Calculated properties

With r2SCAN, we obtain for the (112) Sn$_{3}$Ba$_{5}$ surface (I4/mcm, No. 140) (top layer half a layer of Ba, then Ba) a vertical relaxation of surface barium (negative towards the centre of the slab) of -0.44 Å.